Computed values

formula; method; remark; result
Al–Ti–Sr–Hf–O glass (23.3 at.% Al, 7.8 at.% Ti, 5.1 at.% Sr, 2.7 at.% Hf and 61.1 at.% O); r²SCAN with HSE06's shift; a learned potential made the glass; "calculated Tauc bandgap E_g 4.494 eV; RI at 633 nm 1.856"
La–Al–Si–O glass (26.6 at.% La, 8.2 at.% Al, 4.3 at.% Si and 60.9 at.% O); r²SCAN with HSE06's shift; a learned potential made the glass; "calculated Tauc bandgap E_g 5.371 eV; RI at 633 nm 1.937"
Si–Ge–O glass (21 at.% Si, 12.3 at.% Ge and 66.7 at.% O); r²SCAN with HSE06's shift; a learned potential made the glass; "calculated Tauc bandgap E_g 5.778 eV; RI at 633 nm 1.525"
amorphous Ta69La31 oxide; r²SCAN with HSE06's shift; a learned potential made the glass; "calculated Tauc bandgap E_g 4.932 eV; RI at 633 nm 2.054"
amorphous Al42Si33Sr25 oxide; r²SCAN with HSE06's shift; a learned potential made the glass; "calculated Tauc bandgap E_g 6.060 eV; RI at 633 nm 1.606"
Al–Si–Y–O glass (19 at.% Al, 9.5 at.% Si, 9.5 at.% Y and 61.9 at.% O); r²SCAN with HSE06's shift; a learned potential made the glass; "calculated Tauc bandgap E_g 6.111 eV; RI at 633 nm 1.696"
GaSbTeSe glass (atomic ratio Ga:Sb:Te:Se = 16:25:53:6); r²SCAN with HSE06's shift; "a learned potential made the glass; this method failed a lab check: Tauc gap, between like materials"; calculated Tauc bandgap E_g 0.832 eV
Al–P–Si–O glass (20.5 at.% Al, 8.5 at.% P, 6.4 at.% Si and 64.7 at.% O); r²SCAN with HSE06's shift; a learned potential made the glass; "calculated Tauc bandgap E_g 6.661 eV; RI at 633 nm 1.539"